First-principles data

the trigonal Sc<sub>2</sub>C(01-11)/cubic ZnS(110) interface was studied in r2SCAN+rVV10 with HSE06 band edges (remark: this method failed a lab check: a barrier's change between two metals on one substrate), where its E<sub>c</sub> − E<sub>F</sub> at the interface equals 0.719 eV and its E<sub>F</sub> − E<sub>v</sub> at the interface equals 2.68 eV.
Dy2NiAs2 in P63/mmc was studied in r2SCAN + spin-orbit coupling (remark: The undoped crystal's own electrons and holes change the coefficient by 10 μV/K or more up to 10²¹ per cm³ at 300 K, up to 10²¹ at 600 K and up to 10²¹ at 900 K, and the second set's often at heavier doping and lower temperature too. Those values, of which some even have their sign reversed, hang on the overlap, and on giving electrons and holes the same relaxation time. r2SCAN can close a real gap. In the DFT code and without spin-orbit coupling, HSE06 gives these bands no gap), where its Seebeck coefficient S<sub>a</sub> of the undoped material at 300 K equals -7 μV K⁻¹, its Seebeck coefficient S<sub>a</sub> of the undoped material at 600 K equals -14 μV K⁻¹, its Seebeck coefficient S<sub>a</sub> of the undoped material at 900 K equals -18 μV K⁻¹, its undoped c-axis Seebeck coefficient at 300 K equals -14 μV K⁻¹, its undoped c-axis Seebeck coefficient at 600 K equals -31 μV K⁻¹ and its undoped c-axis Seebeck coefficient at 900 K equals -51 μV K⁻¹.
Sr3LaTe4 in Cmmm was studied in r2SCAN+rVV10, where its shear modulus G equals 24.9 GPa, its modulus of elasticity in tension equals 62.4 GPa, its transverse contraction ratio equals 0.25, its D<sub>calc</sub> equals 5.28 g/cm³, its bulk modulus equals 42.1 GPa and its universal anisotropy equals 1.7.
Within r2SCAN, Hf2Pt3 in I4/mmm is found to have an interband part of Im ε(ω) at a photon energy of 3 eV of 12 and an interband part of Im ε(ω) at a photon energy of 5 eV of 17.
Ba<sub>4</sub>SrH<sub>4</sub>(CN<sub>2</sub>)<sub>3</sub> in R-3m was studied in HSEsol, where its calculated band gap E<sub>g</sub> equals 3.8 eV.
Within r2SCAN, a (100)-oriented surface of LaAg<sub>8</sub>Al<sub>4</sub> in I4/mmm (Ag termination above Ag and 4 Al and, on the other side, LaAg<sub>4</sub> termination above Ag) is found to have an average surface energy of 1.09 J m-2 and an average isotropic surface stress (positive = tensile) of 1.0 N/m.
Within r2SCAN, LiTa<sub>3</sub>O<sub>8</sub> in P2<sub>1</sub>/c (temp. 300 K) is found to have a median mean free path (MFP) of heat-conducting phonons of 33 nm, a median v<sub>g</sub> (heat carriers) of 2.5 km s⁻¹ and a median heat-carrier lifetime of 10 ps.
Cs<sub>2</sub>UNpS<sub>4</sub> in P2/m was studied in r2SCAN+rVV10, where its ħω_p equals 0.86 eV, its root mean square (RMS) electron velocity on the Fermi surface equals 2.34 ×10⁵ m/s, its bulk resistivity × electron mean free path equals 173 ×10⁻¹⁶ Ω m², its lowest free-carrier plasma energy equals 0.34 eV, its highest plasma frequency ω<sub>p</sub> in any direction equals 1.11 eV and its ρ<sub>0λ</sub> along the best axis equals 104 ×10⁻¹⁶ Ω m².
Within r2SCAN+rVV10, TlAg<sub>2</sub>TeBr<sub>8</sub> in P2/m is found to have a mean atomic volume of 31 Å³/atom.
NiIn<sub>4</sub> in Im-3m was studied in r2SCAN, where its EFG tensor eigenvalue V<sub>zz</sub> for Ni equals 0.00 ×10²¹ V/m², its EFG tensor eigenvalue V<sub>zz</sub> for In equals -15.9 ×10²¹ V/m², its EFG asymmetry parameter η at the In site equals 0.00, its magnitude of C<sub>Q</sub>(In) equals 296 MHz and its highest nuclear quadrupole resonance frequency of indium equals 49.4 MHz.
Within r2SCAN+rVV10, Zn<sub>3</sub>Ga<sub>2</sub>Te<sub>6</sub> in C2 is found to have a 44 component of the elastic stiffness tensor in Voigt notation of 33.3 GPa, a 55 component of the elastic stiffness tensor in Voigt notation of 21.3 GPa, a 66 component of the elastic stiffness tensor in Voigt notation of 30.2 GPa, a 15 component of the elastic stiffness tensor in Voigt notation of 7.0 GPa, a 25 component of the elastic stiffness tensor in Voigt notation of 2.6 GPa and a 35 component of the elastic stiffness tensor in Voigt notation of -9.2 GPa.
Within r2SCAN+rVV10, In<sub>4</sub>S<sub>5</sub> in R-3m is found to have a heat of formation of -0.7 eV per atom.
Within PBEsol, PbNbF<sub>6</sub> in Fm-3m is found to have a mean atomic volume of 22 Å³/atom.
Within r2SCAN, Sc7Pd2Te2 in Imm2 is found to have a total spin moment M<sub>spin</sub> with spin–orbit coupling (SOC) of 0.07 μB per formula unit.
A (110) film of MgMnRhPt (about 9 Å thick, with Zn for the outermost Mg) was studied in HSE06, where its net spin moment equals 1.2 Bohr magnetons per atom.
Within r2SCAN, chalcopyrite MgGeP<sub>2</sub> is found to have a minimum optical phonon frequency ω<sub>min</sub> at the Γ point (imaginary modes negative) of 114.8 1/cm, an ε<sub>∞</sub> (isotropic average) of 8.383 and a long-wavelength refractive index n<sub>∞</sub> averaged over polarisation directions of 2.895.
Within PBEsol+DMFT, the (11-20) surface of RuCo2Ni in P-6m2 (3.8 Å film) is found to have a calculated band gap E<sub>g</sub> of 0.0 eV.
Within r2SCAN+D3(BJ), BaSiF6 in Fm-3m (+4.5% biaxial strain in the (001) plane) is found to have a calculated band gap E<sub>g</sub> of 7.4 eV.
Within r2SCAN+rVV10 shifted to the HSE06 gap, C12H8O2N4 in C2/m is found to have a calculated offset of the absorption onset above the band gap of 0.37 eV, a direct absorption edge (α = 10 μm⁻¹) of 2.73 eV, an optical absorption coefficient for vertical transitions at a wavelength of 589 nm of 0.00 per μm and a limiting efficiency of a 0.5-micrometre-thick solar cell based on the direct absorption spectrum of 11.2 %.
RuTe2 in Pa-3 was studied in r2SCAN+rVV10, where its net spin moment equals 0.0 Bohr magnetons per atom.
SrNi<sub>2</sub>In in R-3m was studied in r2SCAN, where its magnitude of C<sub>Q</sub>(Ni) equals 12.1 MHz, its highest nuclear quadrupole resonance frequency of nickel equals 6.03 MHz, its EFG tensor eigenvalue V<sub>zz</sub> for In equals 23.1 ×10²¹ V/m², its EFG asymmetry parameter η at the In site equals 0.00, its magnitude of C<sub>Q</sub>(In) equals 432 MHz and its highest nuclear quadrupole resonance frequency of indium equals 71.9 MHz.
Cs<sub>2</sub>NaGdAt<sub>6</sub> in Fm-3m was studied in r2SCAN + spin-orbit coupling, where its spin-only saturation magnetization μ₀M_s equals 0.17 T.
Within PET-OMat-S (machine-learned potential), InAl2P3 in I-4m2 (+2% biaxial strain in the (001) plane) is found to have an elastic strain energy of 5.942 meV atom⁻¹ and an average in-plane stress (σ<sub>xx</sub> + σ<sub>yy</sub>)/2 (tensile > 0) of 2.085 GPa.
Within PBEsol+DMFT, ZrV<sub>2</sub>Te<sub>6</sub> in C2/m is found to have a largest long-lived d-shell local moment in the paramagnetic state of 1.499 Bohr magnetons, a largest unscreened (instantaneous) d-shell local moment of 2.289 Bohr magnetons and a quasiparticle mass enhancement factor m*/m<sub>b</sub> of 2.534.